DFT results

At the r²SCAN level, Ba<sub>2</sub>Cu<sub>2</sub>Sn (space group C2/c, no. 15) shows a λ at the reflectance dip of 410 nm and a dip reflectance of 40 %.

According to r²SCAN, Zr(H2PO4)(PO4)·2H2O (space group P21) has a Kurtz–Perry effective second-harmonic generation coefficient d<sub>KP</sub> of 0.20 pm/V, a max. d<sub>SHG</sub> (all polarizations parallel) of 0.43 pm/V and a nonlinear optical Miller delta δ<sub>M</sub> of 0.058 pm/V.

At the r²SCAN level, CsSrF<sub>3</sub> (space group R-3c, no. 167) shows an E above hull of 15 meV atom⁻¹, a cohesive energy of 4.69 eV atom⁻¹ and a crystallographic density D<sub>x</sub> of 4.30 g/cc.

According to r²SCAN, MgGaAlF<sub>6</sub> (space group P312, no. 149) has a m*<sub>DOS</sub> (electrons) of 2.3 m_0, a 300 K effective density of conduction-band states N<sub>C</sub> of 9e+19 cm^-3, an energy separation to the next conduction band of 0.98 eV, a hole eff. mass of 1.7 m_0, a hole density-of-states effective mass of 2.8 m_0 and a VB effective density of states at 300 K of 1.1e+20 cm^-3.